trigonal Fe2CaBa3O9 (P-3m1), In(Fe) defect, 1 in 4; SCAN+rVV10 (remark: doubtful: the moment doesn't fit the electron count, so bands are partly filled on this k-mesh); total magnetic moment per cell: 2.124 μB; max. atomic spin moment ms: 2.396 μB
trigonal Al2InAs2Sb (P3m1), Zn(In) defect (next to 1 As and 3 Sb), 1 in 8; DFT-PBEsol (remark: doubtful: the moment doesn't fit the electron count, so bands are partly filled on this k-mesh); total magnetic moment per cell: 0.633 μB; max. atomic spin moment ms: 0.049 μB
trigonal ordered Cd0.75Zn0.25S (P3m1), Cu(Zn) defect (site 1 of 2), 1 in 6; DFT-PBEsol (remark: doubtful: the moment doesn't fit the electron count, so bands are partly filled on this k-mesh); total magnetic moment per cell: 0.750 μB; max. atomic spin moment ms: 0.261 μB
rhombohedral Cr3Cu2AsS8 (R-3m), neutral V(S) defect (next to 3 Cr and 1 Cu), 28-atom cell; DFT-HSE06; total magnetic moment per cell: 16.24 μB; max. atomic spin moment ms: 2.852 μB
scandium aluminate perovskite (Pnma), Te(Al) defect, 1 in 8; DFT-PBEsol; total magnetic moment per cell: 1 μB; max. atomic spin moment ms: 0.147 μB
orthorhombic ZrCdTlF7 (Cmcm), neutral V(Tl) defect, 40-atom cell; DFT-PBEsol; total magnetic moment per cell: 1 μB; max. atomic spin moment ms: 0.355 μB
orthorhombic ordered CuIn0.5Ga0.5O2 (Imm2), P(O) defect (site 4 of 4), 1 in 16; r2SCAN+rVV10 (remark: doubtful: the run may have ended in a false, metastable or unconverged electronic or spin state); total magnetic moment per cell: 0.125 μB; max. atomic spin moment ms: 0.023 μB
Ni6V6O19Cl2 (P1), close pair; DFT-r2SCAN (remark: doubtful); total magnetic moment per cell: 10 μB; max. atomic spin moment ms: 1.668 μB
MgTe (R-3m), neutral F interstitial, 28-atom cell; r2SCAN+rVV10 (remark: doubtful: the moment doesn't fit the electron count, so bands are partly filled on this k-mesh); total magnetic moment per cell: 0.750 μB; max. atomic spin moment ms: 0.080 μB
rhombohedral ordered In0.25Al0.75P (R3m), neutral V(P) defect (site 2 of 4), 32-atom cell; DFT-r2SCAN (remark: doubtful: the moment doesn't fit the electron count, so bands are partly filled on this k-mesh); total magnetic moment per cell: 0.778 μB; max. atomic spin moment ms: 0.071 μB
Na4NiTeO6 (P-1), neutral Ni vacancy, 48-atom cell; DFT-PBEsol; total magnetic moment per cell: 4 μB; max. atomic spin moment ms: 1.496 μB
rhombohedral IrSr4O6 (R-3c), Rh(Ir) defect, 1 in 4; rev-vdW-DF2; total magnetic moment per cell: 4.001 μB; max. atomic spin moment ms: 0.750 μB
ZnTiSiO5 (Cc), Bi substituting for Si, 1 in 4; DFT-r2SCAN; total magnetic moment per cell: 1 μB; max. atomic spin moment ms: 0.212 μB
orthorhombic SrH4N2 (Fddd), Rb(Sr) defect, 1 in 4; DFT-r2SCAN (remark: doubtful); total magnetic moment per cell: 1 μB
ordered GaSe0.5S0.5, Bi(Se) defect in a sheet, 1 in 8; DFT (LDA) (remark: doubtful); total magnetic moment per cell: 0.344 μB; max. atomic spin moment ms: 0.058 μB
cubic Al12V (Im-3), neutral Vac(Al) defect, 52-atom cell; DFT-HSE06 (remark: doubtful); total magnetic moment per cell: 7.703 μB